{"formula": "Ge", "case": "Sn-H pair (Sn_Ge–H_i)", "xc": "DFT-r2SCAN", "metastable (+/0) CTL above the VBM [eV]": 0.37, "metastable (0/-) CTL above the VBM [eV]": 0.11}
{"formula": "β-Ga2O3", "case": "Al-vacancy pair (Al_Ga–V_O)", "xc": "DFT-HSE06", "remark": "Al_Ga–v_O(+2) has rearranged away from the named sites", "metastable (2+/+) CTL above the VBM [eV]": 3.48, "metastable (2+/+) CTL below the CBM [eV]": 0.70}
{"formula": "HfO2", "sg": "Pca21", "case": "interstitial H next to interstitial H", "xc": "DFT-r2SCAN", "metastable (2+/+) CTL above the VBM [eV]": 4.42, "metastable (+/0) CTL above the VBM [eV]": 1.55, "metastable (0/-) CTL above the VBM [eV]": 4.59, "metastable (-/2-) CTL above the VBM [eV]": 1.95}
{"formula": "AlN", "case": "O-Y pair (O_N–Y_Al)", "xc": "DFT-r2SCAN", "metastable (+/0) CTL above the VBM [eV]": 4.40, "metastable (0/-) CTL above the VBM [eV]": 4.57}
{"formula": "4H-SiC", "case": "F-F pair (F_i–F_i)", "xc": "DFT-r2SCAN", "metastable (+/0) CTL above the VBM [eV]": -0.18, "metastable (0/-) CTL above the VBM [eV]": 1.48, "metastable (-/2-) CTL above the VBM [eV]": 1.69}
{"formula": "wurtzite GaN", "sg": "P63mc", "case": "F on N's site next to Mn on Ga's site", "xc": "DFT-HSE06", "metastable (0/-) CTL above the VBM [eV]": 2.91, "metastable (0/-) CTL below the CBM [eV]": 0.29}
{"formula": "wurtzite BeO", "case": "B-vacancy pair (B_Be–V_Be)", "xc": "DFT-r2SCAN", "metastable (-/2-) CTL above the VBM [eV]": 8.12, "metastable (2-/3-) CTL above the VBM [eV]": 6.95, "metastable (3-/4-) CTL above the VBM [eV]": 8.64}
{"formula": "monoclinic ZrO2", "case": "C-La pair (C_O–La_Zr)", "xc": "DFT-HSE06", "remark": "the host may rearrange around C_O–La_Zr(+5); C_O–La_Zr(+5) may not be converged", "metastable (5+/4+) CTL above the VBM [eV]": 3.04, "metastable (5+/4+) CTL below the CBM [eV]": 2.17}
{"formula": "InP", "case": "O-vacancy pair (O_P–V_In)", "xc": "DFT-HSE06", "remark": "O_P–v_In can rearrange into a lower defect", "metastable (+/0) CTL above the VBM [eV]": 0.20, "metastable (+/0) CTL below the CBM [eV]": 1.15}
{"formula": "tetragonal rutile SnO2", "case": "Sb-vacancy pair (Sb_Sn–V_Sn)", "xc": "DFT-HSE06", "remark": "the host may rearrange around Sb_Sn–v_Sn(0); Sb_Sn–v_Sn can rearrange into a lower defect", "metastable (0/-) CTL above the VBM [eV]": 2.20, "metastable (0/-) CTL below the CBM [eV]": 0.65}
{"formula": "c-BN", "case": "Be-H pair (Be_B–H_i)", "xc": "DFT-r2SCAN", "metastable (0/-) CTL above the VBM [eV]": 4.89, "metastable (-/2-) CTL above the VBM [eV]": 3.79}
{"formula": "α-Al2O3", "case": "Cl-Ge pair (Cl_O–Ge_Al)", "xc": "DFT-r2SCAN", "metastable (2+/+) CTL above the VBM [eV]": 4.10, "metastable (+/0) CTL above the VBM [eV]": 3.73}